DFT results

1. tetragonal CoPdNi₂ in I4/mmm: EAM (force field) conventional cell volume (Z = 2) 96.77 Å³